Simulation summary

AM05 gives CoTi in P-6m2 a unit-cell volume (2 atoms) of 25.93 Å³ and a volume per atom of 12.97 Å³.
DFT-PBEsol gives MgSr3Ba4Si4 in Pm a unit cell volume (Z = 1) of 390.8 Å³.
DFT-r2SCAN predicts that ZnMgO2 in P3m1 has a unit cell volume of 47.23 Å³ and a number of formula units Z of 1.
DFT-r2SCAN predicts that Ga6FeLa in P4/mmm has a unit cell volume (8 atoms) of 148.1 Å³.
rVV10 predicts that TiZr2S3Se3 in P3m1 has a cell volume of 210.8 Å³, a number of atoms in the cell of 9 and a volume per atom of 23.42 Å³.
DFT-r2SCAN gives ScLa3As4Te4 in Pm a cell volume V of 327.7 Å³ and a number of formula units Z of 1.
rVV10 gives Bi4As2Se3 in P-3m1 a volume of the conventional unit cell (9 atoms) of 263.5 Å³ and a volume per atom of 29.27 Å³.
DFT-r2SCAN predicts that Sn4As3P in Pm-3m has a unit cell volume of 185.8 Å³ and a number of atoms in the cell of 8.
MACE-MPA-0 (machine-learned potential) predicts that NdS (neodymium monosulfide) in Fm-3m has a unit cell volume of 190.5 Å³ and a number of formula units Z of 4.
r2SCAN+rVV10 gives TlTaOCl4 in C2 a unit cell volume (Z = 2) of 331.0 Å³ and a volume per atom of 23.64 Å³.
SevenNet-l3i5 (machine-learned potential) gives Hf3Sn in Pm-3m a unit cell volume (4 atoms) of 87.30 Å³.
DFT-r2SCAN gives SnPbInCo3 in P6/mmm a cell volume V of 214.3 Å³ and a number of atoms in the cell of 12.
SevenNet-l3i5 (machine-learned potential) predicts that hcp nickel has a unit-cell volume (2 atoms) of 21.64 Å³.
DFT-PBEsol gives HfTiCN in Cm a cell volume V (16 atoms) of 172.9 Å³.
DFT-r2SCAN predicts that BeK2Si4 in F-43m has a cell volume V (Z = 4) of 635.0 Å³.
PET-OMAD-S (machine-learned potential) predicts that ordered Ta0.4Nb0.6P in R-3m has a volume of the unit cell (hexagonal axes, 30 atoms) of 479.6 Å³.
rev-vdW-DF2 predicts that TlAsO3 in R-3 has a cell volume V (hexagonal axes, Z = 6) of 496.8 Å³ and a volume per atom of 16.56 Å³.
HSE06+D3 predicts that TaS2I2 in C2/m has a volume of the conventional unit cell (20 atoms) of 536.6 Å³.
HISS gives Sc6TeO12 in R-3 a unit cell volume (hexagonal axes, 57 atoms) of 639.8 Å³ and a volume per atom of 11.22 Å³.
DFT-r2SCAN predicts that Cd2PbSSe2 in P-3m1 has a volume of the unit cell (6 atoms) of 144.6 Å³.
DFT-PBEsol predicts that Be2KBO3F2 in R32 has a unit cell volume (hexagonal axes) of 319.9 Å³ and a number of atoms in the cell of 27.
vdW-DF3-opt2 predicts that OsLa2I2 in R-3m has a unit-cell volume (hexagonal axes, 15 atoms) of 512.7 Å³.
PET-MAD-S 1.6 (machine-learned potential) gives AlInPAs in R3m a unit cell volume (hexagonal axes, 12 atoms) of 291.4 Å³.
DFT-HSE06 gives HfZrI4 in P21/m a unit-cell volume of 436.7 Å³ and a number of atoms in the cell of 12.